DFT results

Sc2Mn3ZnCd3 (Cm, monoclinic) by DFT-HSE06 => unit-cell volume (Z = 2) 297.2 Å³, volume per atom 16.51 Å³